compound	symmetry	functional	result
LuP₂O₄Cl	No. 123	r2SCAN	unit-cell volume (8 atoms) 101.4 Å³
NiRu₂FeLa₂	No. 12	PBEsol	cell volume V (12 atoms) 206.5 Å³; volume per atom 17.20 Å³
YRuGe	P4/nmm	r2SCAN	conventional cell volume 119.0 Å³; number of formula units Z 2; volume per atom 19.84 Å³
MnCd₃Te₄	No. 160	PBEsol	unit cell volume (hexagonal axes) 798.0 Å³; number of atoms in the cell 24
beta1-AlCu₃	No. 225	WC	unit-cell volume 191.7 Å³; number of atoms in the cell 16
InIrTiMg	No. 216	PET-OMAD-S (machine-learned potential)	volume of the unit cell (Z = 4) 261.9 Å³
CuLaSrO₄	No. 65	MACE-MPA-0 (machine-learned potential)	unit-cell volume (28 atoms) 378.0 Å³; volume per atom 13.50 Å³
Cd₂Pb₅Se₂Te₅	No. 160	PBEsol	conventional cell volume (hexagonal axes, 42 atoms) 1261 Å³